{"compound": "NiPtF6", "space_group": "Fm-3m", "method": "r2SCAN meta-GGA", "unit cell volume [Å³]": 478.1, "number of formula units Z": 4}
{"compound": "MgY3O", "space_group": "Pm-3m", "method": "MACE-MPA-0 (machine-learned potential)", "unit cell volume (Z = 1) [Å³]": 113.8}
{"compound": "In4Al3Sb6As", "space_group": "R3m", "method": "PET-OMAD-S (machine-learned potential)", "unit cell volume (hexagonal axes) [Å³]": 1312, "number of formula units Z": 3}
{"compound": "monoclinic BaSr2Cd2O5", "space_group": "C2/m, #12", "method": "HISS+SOC", "unit cell volume [Å³]": 317.0, "number of formula units Z": 2}
{"compound": "tetragonal MgLaPtGe2", "space_group": "I-4m2, #119", "method": "OFR2", "unit cell volume (Z = 2) [Å³]": 195.7}
{"compound": "hexagonal V3MnCP2", "space_group": "P-62m, #189", "method": "DFT (PBE)", "unit cell volume (21 atoms) [Å³]": 244.4, "volume per atom [Å³]": 11.64}
{"compound": "hexagonal VAuAl", "space_group": "P63/mmc, #194", "method": "DFT (PBEsol)", "remark": "not the ground state", "unit cell volume (6 atoms) [Å³]": 90.34, "volume per atom [Å³]": 15.06}
{"compound": "trigonal Ag3V5O14", "space_group": "P31m, #157", "method": "r2SCAN meta-GGA", "unit cell volume [Å³]": 297.4, "number of atoms in the cell": 22, "volume per atom [Å³]": 13.52}
{"compound": "tetragonal InAlSb2", "space_group": "P-4m2, #115", "method": "MACE-MPA-0 (machine-learned potential)", "unit cell volume [Å³]": 131.3, "number of atoms in the cell": 4, "volume per atom [Å³]": 32.82}
{"compound": "MgHg2Te3", "space_group": "Imm2", "method": "r2SCAN+rVV10", "unit cell volume (12 atoms) [Å³]": 411.0}
{"compound": "LaNi2P2", "space_group": "I4/mmm", "method": "PET-OMat-S (machine-learned potential)", "unit cell volume [Å³]": 155.7, "number of atoms in the cell": 10}
{"compound": "cubic Co21Cu6Al23Si4", "space_group": "P-43m, #215", "method": "r2SCAN meta-GGA", "unit cell volume (54 atoms) [Å³]": 626.9}
{"compound": "AgSbS3", "space_group": "C2/m", "method": "r2SCAN meta-GGA", "unit cell volume [Å³]": 481.7, "number of atoms in the cell": 20}
{"compound": "Ir3Ge7", "space_group": "Im-3m", "method": "r2SCAN meta-GGA", "unit cell volume (Z = 4) [Å³]": 660.4}
{"compound": "monoclinic Sr3CaZr4N8", "space_group": "C2/m, #12", "method": "DFT (PBEsol)", "unit cell volume [Å³]": 445.5, "number of formula units Z": 2}
{"compound": "tetragonal NbRhIr2", "space_group": "P4/mmm, #123", "method": "DFT-LDA", "unit cell volume (Z = 1) [Å³]": 56.77}
{"compound": "monoclinic GaAlSb2", "space_group": "Cm, #8", "method": "MACE-MPA-0 (machine-learned potential)", "unit cell volume [Å³]": 191.7, "number of formula units Z": 2, "volume per atom [Å³]": 23.97}
{"compound": "monoclinic Hg2SSe", "space_group": "Cm, #8", "method": "Stillinger-Weber (force field)", "unit cell volume [Å³]": 637.8, "number of atoms in the cell": 24}
{"compound": "trigonal Tl2AgRhH6", "space_group": "P-3m1, #164", "method": "DFT (PBEsol)", "unit cell volume [Å³]": 132.2, "number of formula units Z": 1, "volume per atom [Å³]": 13.22}
{"compound": "cubic Cs6TeSF2", "space_group": "Fm-3m, #225", "method": "RPBE", "unit cell volume (Z = 4) [Å³]": 1677, "volume per atom [Å³]": 41.94}
{"compound": "Sr2AuP", "space_group": "Fm-3m", "method": "PET-MAD-S 1.6 (machine-learned potential)", "unit cell volume [Å³]": 421.9, "number of formula units Z": 4}
{"compound": "orthorhombic Cd4STe3", "space_group": "Amm2, #38", "method": "HSE06 hybrid DFT", "unit cell volume [Å³]": 523.1, "number of atoms in the cell": 16}
{"compound": "orthorhombic Nb2O5", "space_group": "Pmmn, #59", "method": "r2SCAN+rVV10", "unit cell volume (Z = 2) [Å³]": 195.0}
{"compound": "rhombohedral Pd3B2", "space_group": "R-3c, #167", "method": "vdW-DF-C09", "unit cell volume (hexagonal axes) [Å³]": 353.0, "number of atoms in the cell": 30, "volume per atom [Å³]": 11.77}
{"compound": "monoclinic Ca2Pb4Se3S3", "space_group": "P2/m, #10", "method": "HISS", "unit cell volume [Å³]": 322.7, "number of formula units Z": 1, "volume per atom [Å³]": 26.89}
{"compound": "tetragonal Rb4SeS", "space_group": "P4/mmm, #123", "method": "DFT (PBEsol)", "unit cell volume [Å³]": 238.9, "number of formula units Z": 1}
{"compound": "hexagonal ScZrS3", "space_group": "P-6c2, #188", "method": "HISS", "unit cell volume [Å³]": 217.4, "number of atoms in the cell": 10}
{"compound": "tetragonal Cs2BiF5", "space_group": "P4/mmm, #123", "method": "r2SCAN+rVV10", "unit cell volume [Å³]": 202.2, "number of formula units Z": 1}
{"compound": "rhombohedral Ti3Fe2Co2Sn", "space_group": "R-3m, #166", "method": "DFT (PBEsol)", "unit cell volume (hexagonal axes, Z = 3) [Å³]": 312.7}
{"compound": "LiSrBi", "space_group": "Pnma", "method": "DFT (PBE)", "unit cell volume [Å³]": 352.3, "number of formula units Z": 4}
{"compound": "orthorhombic Ta4Mo2ZnGa3", "space_group": "Amm2, #38", "method": "r2SCAN meta-GGA", "unit cell volume [Å³]": 317.9, "number of formula units Z": 2}
{"compound": "NiGa2ZrN4", "space_group": "P3m1", "method": "r2SCAN meta-GGA", "unit cell volume (32 atoms) [Å³]": 357.4, "volume per atom [Å³]": 11.17}